Simulation summary

DFT-r2SCAN predicts that Ba7HfZr6O21 (R-3, rhombohedral) has a volume of the unit cell (hexagonal axes) of 1557 Å³ and a number of formula units Z of 3. SevenNet-0 (machine-learned potential) predicts that MoWN2 (P3m1, trigonal) has a unit cell volume of 164.4 Å³, a number of atoms in the cell of 16 and a volume per atom of 10.27 Å³. DFT-HSE06 gives Cs3TeO4H (P-43m, cubic) a unit cell volume of 248.4 Å³, a number of atoms in the cell of 9 and a volume per atom of 27.60 Å³. DFT-PBEsol predicts that Pt4NiAl5 (Cmmm) has a cell volume V of 277.1 Å³, a number of formula units Z of 2 and a volume per atom of 13.85 Å³. rVV10 gives Sn4SeS3Te4 (Cm) a volume of the unit cell of 739.8 Å³ and a number of formula units Z of 2. PET-OMat-S+D3(BJ) (machine-learned potential) predicts that NaBaBi (P-62m, hexagonal) has a conventional cell volume (9 atoms) of 325.0 Å³. DFT-r2SCAN predicts that WB (P21/m) has a cell volume V of 41.49 Å³ and a number of atoms in the cell of 4. PET-OMat-S (machine-learned potential) predicts that SiGe3 (Cmcm, orthorhombic) has a unit-cell volume of 366.1 Å³ and a number of atoms in the cell of 16. HISS gives PbGe5 (P-4m2, tetragonal) a volume of the unit cell of 300.5 Å³ and a number of atoms in the cell of 12. DFT-r2SCAN gives Ba2NiPt4Sb3 (P-4m2, tetragonal) a cell volume V of 231.1 Å³, a number of atoms in the cell of 10 and a volume per atom of 23.11 Å³. r²SCAN+rVV10 gives Y3CuGa2Al3 (P-62m, hexagonal) a cell volume (9 atoms) of 176.2 Å³. DFT-r2SCAN predicts that Na2TaAsO6 (R-3, rhombohedral) has a unit cell volume (hexagonal axes) of 316.4 Å³, a number of atoms in the cell of 30 and a volume per atom of 10.55 Å³. DFT (LDA) gives GeSiO4 (P21/c, monoclinic) a cell volume of 100.2 Å³ and a number of atoms in the cell of 12. DFT (LDA) predicts that MoP (P-6m2) has a unit cell volume (Z = 1) of 27.93 Å³ and a volume per atom of 13.97 Å³. DFT-PBEsol predicts that SrMgAsO4F (C2/c) has a unit-cell volume of 414.2 Å³, a number of formula units Z of 4 and a volume per atom of 12.94 Å³. DFT-r2SCAN predicts that CaPb4(PO4)3(OH) (P63, hexagonal) has a unit cell volume (Z = 2) of 611.6 Å³.